r2SCAN run on orthorhombic RbSnGe2As3 (No. 62), temperature: 300 finished: lattice thermal conductivity in its best direction at 300 K by the Boltzmann equation in r2SCAN = 3.85 W/(m K), mean lattice thermal conductivity with one isotope of each element at 300 K by the Boltzmann equation in r2SCAN = 1.68 W/(m K), share of the heat-carrying phonons' scattering that is by four-phonon collisions at 300 K by the Boltzmann equation in r2SCAN = 9.4 %, free path beyond which half of the heat is carried at 300 K by the Boltzmann equation in r2SCAN = 14.6 nm, lattice thermal conductivity along a at 300 K by the Boltzmann equation in r2SCAN = 0.64 W/(m K), lattice thermal conductivity along b at 300 K by the Boltzmann equation in r2SCAN = 3.85 W/(m K)